DFT results

Crystal; Symmetry; System; Method; Remark; Result
BiMgO3; R3; (2-1-13) face; r2SCAN meta-GGA; may be polar; surface energy 0.66 J/m²
La2YScO6; P2_1/c; n-type carriers; r2SCAN+SOC; -; "Seebeck coefficient at 600 K (doping 1e+18 per cm³) -681 μV/K; Seebeck coefficient at 600 K (doping 1e+19 per cm³) -484 μV/K; Seebeck coefficient at 600 K (doping 1e+20 per cm³) -289 μV/K; Seebeck coefficient at 600 K (doping 1e+21 per cm³) -122 μV/K"
BaMgTe2O7; Ama2; at 600 K; r2SCAN meta-GGA; -; "frequency below which heat is carried (50%) 58 cm-1; frequency below which heat is carried (90%) 292 cm-1"
Ag2ZnScF7; Imm2; -; r2SCAN meta-GGA; -; "electron mass (along a) 0.59 m_e; electron mass (along c) 0.59 m_e; electron mass (along b) 0.60 m_e"
Sc4Mg5Pd2; P2/m; -; r2SCAN meta-GGA; -; "unscreened plasma energy of free electrons 3.22 eV; least unscreened plasma energy over polarisations 2.91 eV; lowest plasmon 11.52 eV; plasmonic quality −ε1/ε2 at 633 nm 0.55; sunlight absorbed by an opaque piece 35 %; daylight through a 10 nm film 35 %"
Ba3AlO5; I4/mcm; -; r2SCAN meta-GGA; -; "density 5.65 g/cm³; energy above competing phases 53 meV/atom; cohesive energy 5.49 eV/atom; states at Fermi level 0.51 per eV per atom"
Ni2SnO4; Fd-3m; -; r2SCAN+U; -; volume 11.2 Å³ per atom
Y2NiPd3Al4; P-4m2; -; r2SCAN meta-GGA; -; "plasma frequency 5.02 eV; rms Fermi velocity 5.11 ×10⁵ m/s; resistivity times mean free path 10.7 ×10⁻¹⁶ Ω m²; lowest plasma frequency 3.96 eV; highest plasma frequency 5.47 eV; resistivity times mean free path along best axis 8.66 ×10⁻¹⁶ Ω m²"
Y2SiO4S; Pbcm; at 300 K; r2SCAN meta-GGA; -; "frequency below which heat is carried in 100 nm grains (50%) 88 cm-1; frequency below which heat is carried in 100 nm grains (90%) 273 cm-1"
ordered Ba0.5Sr0.5MgBi2; I4mm; -; r2SCAN+rVV10; -; "mean Bader charge (Ba) 1.27 e; mean Bader charge (Sr) 1.40 e; mean Bader charge (Mg) 1.50 e; mean Bader charge (Bi) -1.42 e"
monoclinic β-molybdic oxide; -; valence-band holes; HSE06+SOC; -; "Seebeck coefficient at 600 K (doping 1e+18 per cm³) 812 μV/K; Seebeck coefficient at 600 K (doping 1e+19 per cm³) 614 μV/K; Seebeck coefficient at 600 K (doping 1e+20 per cm³) 416 μV/K; Seebeck coefficient at 600 K (doping 1e+21 per cm³) 217 μV/K"
MnFe3B4; Pm; -; r2SCAN meta-GGA; -; bulk modulus 215 GPa
La2Cr2C3; C2/m; -; r2SCAN meta-GGA; -; energy of formation -0.21 eV per atom
Ag6Zn6Bi; Immm; -; r2SCAN meta-GGA; -; "electrons per atom (filled shells, Bi 6p) 3.9; band centre from the Fermi level (filled shells, Bi 6p) -3.14 eV"
In5Sn2; C2/m; +1.5% uniaxial strain along [100], other dimensions held; GGA-PBEsol; -; theoretical band gap 0.00 eV
MnP-type PdSi; Pnma; -3.6% uniaxial strain along [001]; MS0; -; "density of states within about 0.2 eV of the Fermi level 0.226 states/eV per atom; energy relative to the unstrained cell 7.395 meV/atom; uniaxial stress, positive in tension -4.707 GPa"
Na2Ba2B10O17(OH)2; C2; n-type carriers; r2SCAN+SOC; -; "Seebeck coefficient at 600 K (doping 1e+18 per cm³) -529 μV/K; Seebeck coefficient at 600 K (doping 1e+19 per cm³) -332 μV/K; Seebeck coefficient at 600 K (doping 1e+20 per cm³) -151 μV/K; Seebeck coefficient at 600 K (doping 1e+21 per cm³) -36 μV/K"
LiTmSn; P6_3mc; -; r2SCAN meta-GGA; -; "interband ε2 (3 eV) 10; interband ε2 (5 eV) 8.8"
BaPtBi; P-6m2; -; r2SCAN+rVV10; -; "width of hyperbolic range 0.00 eV; mean interband ε2 from 800 to 2500 nm 10"
Ag2HgSiTe2Se2; C2; -; r2SCAN+SOC; The undoped crystal's own electrons and holes change the coefficient by 10 μV/K or more up to 10¹⁸ per cm³ at 600 K and up to 10¹⁹ at 900 K, and the second set's often at heavier doping and lower temperature too. Those values, of which some even have their sign reversed, hang on the gap, and on giving electrons and holes the same relaxation time. r2SCAN usually makes a gap too narrow. HSE06 gives these bands a gap of 0.88 eV; "undoped conductivity over relaxation time (300 K) 7.7e-05 ×10¹⁸ per Ω m s; undoped conductivity over relaxation time (600 K) 0.030 ×10¹⁸ per Ω m s; undoped conductivity over relaxation time (900 K) 0.32 ×10¹⁸ per Ω m s"
alpha-La2WO6; -; lanthanum self-interstitial; HSE06 hybrid DFT; further charges may be stable; "transition level above valence band (+3/+2) 3.42 eV; transition level below conduction band (+3/+2) 0.92 eV; transition level above valence band (+2/+1) 4.12 eV; transition level below conduction band (+2/+1) 0.22 eV"
YbRhIn2; Cmcm; -; r2SCAN meta-GGA; metallic, and in good metals electrons carry most of the heat; "bulk over shear modulus 2.75; longitudinal sound speed 3.56 km/s; transverse sound speed 1.76 km/s; mean sound speed 1.98 km/s; Debye temperature 211 K; minimum lattice thermal conductivity 0.51 W/(m K)"
Co2Pd3Pt3; Fmmm; -; MACE-MPA-0 (machine-learned potential); not the ground state; elastic Debye temperature 326.7 K
CaLa2SiN; P4/mmm; -; HISS; without LO-TO splitting; top optical phonon 366 cm⁻¹